N on O's site in C12H6Li2O4 (space group P21/c) (site 4e at 0.08 0.04 0.69) was studied in HSE06 hybrid DFT, where its transition level above valence band (0/-1) equals 2.70 eV and its transition level below conduction band (0/-1) equals 0.57 eV.
Within r2SCAN meta-GGA, Sc4Pd7Ge6 (space group Im-3m) is found to have a wavelength (dip in reflectance) of 460 nm and a reflectance (dip in reflectance) of 42 %.
Within CHGNet 0.3.0 (machine-learned potential), SnSi3 (space group No. 166) ((0001) plane strained biaxially by +1.5%) is found to have a lowest optical phonon at the zone centre (negative if imaginary) of 25.71 cm⁻¹.
MgHgTe2 (space group I-42d) was studied in r²SCAN and r²SCAN+rVV10 (remark: signs depend on the cell's orientation), where its electrons' part of the Pockels coefficient (r63) equals -5.97 pm/V and its electrons' part of the Pockels coefficient (r41) equals -5.87 pm/V.
Within r2SCAN meta-GGA, PtCuLa4Ba2O10 (space group No. 65) (T = 600 K) is found to have a lattice thermal conductivity (a) of 1.5 W/(m K), a lattice thermal conductivity (b) of 1.5 W/(m K) and a lattice thermal conductivity (c) of 1.8 W/(m K).
GeS2 (space group P3121) (+1.5% biaxial strain in the (0001) plane) was studied in CHGNet 0.3.0 (machine-learned potential), where its lowest optical phonon at the zone centre (negative if imaginary) equals 36.40 cm⁻¹.
Within r²SCAN + SOC, electrons in Ba3Sn2 (space group P43212) (remark: The undoped crystal's own electrons and holes change the coefficient by 10 μV/K or more up to 10¹⁹ per cm³ at 600 K and up to 10²⁰ at 900 K, and the second set's often at heavier doping and lower temperature too. Those values hang on the gap, and on giving electrons and holes the same relaxation time. r2SCAN usually makes a gap too narrow. HSE06 gives these bands a gap of 0.71 eV) is found to have a Seebeck coefficient at 900 K (doping 1e+18 per cm³) of -114 μV/K, a Seebeck coefficient at 900 K (doping 1e+19 per cm³) of -182 μV/K, a Seebeck coefficient at 900 K (doping 1e+20 per cm³) of -314 μV/K and a Seebeck coefficient at 900 K (doping 1e+21 per cm³) of -156 μV/K.
Within HSE06 hybrid DFT, Ti2PbBaO6 (space group No. 99) is found to have a volume of 12.9 Å³/atom.
Within r2SCAN meta-GGA, zinc borate phosphate (Zn3(BO3)(PO4)) (space group No. 8) is found to have an elastic constant (C44) of 29.7 GPa, an elastic constant (C55) of 47.9 GPa, an elastic constant (C66) of 25.5 GPa, an elastic constant (C15) of 9.8 GPa, an elastic constant (C25) of 7.6 GPa and an elastic constant (C35) of -14.6 GPa.
Within r2SCAN meta-GGA, MnZn4Se5 (space group No. 8) (T = 300 K) is found to have a cubic forces at classical thermal displacements percent of harmonic of 22, a four phonon percent of heat carrying phonons scattering of 17 and a tunnelling percent of conductivity of 1.
An interstitial hydrogen atom in cadmium telluride (CdTe) (space group No. 181) (at the chemical potential limit most favorable to the defect) was studied in r²SCAN+rVV10 with HSE06 band edges, where its formation energy with Fermi level at valence band top (charge +1) equals 0.99 eV, its formation energy with Fermi level at valence band top (charge 0) equals 1.90 eV and its formation energy with Fermi level at valence band top (charge -1) equals 2.99 eV.
CuZnW2O8 (space group P1) (start: r²SCAN) was studied in spin-polarised G0W0@r²SCAN, where its margin from the conduction edge up to the lowest empty d level by G0W0 from r2SCAN equals 0.00 eV.
Within r2SCAN meta-GGA, Rb2TiP2O8 (space group No. 147) is found to have a shear modulus of 23.7 GPa, a Young's modulus of 60.7 GPa, a Poisson ratio of 0.28, a density of 3.27 g/cm³, a hydrostatic bulk modulus of 46.3 GPa and a universal anisotropy index of 1.4.
CdZnTe2 (space group I-42d) was studied in r2SCAN meta-GGA, where its refractive indices for light polarised (across c) equals 2.783 and its refractive indices for light polarised (along c) equals 2.761.
Within r²SCAN with the coupling to phonons, Al2ZnTi (space group No. 123) is found to have a Sommerfeld coefficient γ in r2SCAN, with any correction for spin-orbit coupling of 3.23 mJ/(mol K²).
Within r²SCAN + SOC, YAuTe2 (space group Amm2) (remark: The undoped crystal's own electrons and holes change the coefficient by 10 μV/K or more up to 10²¹ per cm³ at 300 K, up to 10²¹ at 600 K and up to 10²¹ at 900 K, and the second set's often at heavier doping and lower temperature too. Those values, of which some even have their sign reversed, hang on the overlap, and on giving electrons and holes the same relaxation time. r2SCAN can close a real gap. HSE06 gives these bands no gap) is found to have a undoped Seebeck coefficient (c, 300 K) of 2 μV/K, a undoped Seebeck coefficient (c, 600 K) of 9 μV/K and a undoped Seebeck coefficient (c, 900 K) of 43 μV/K.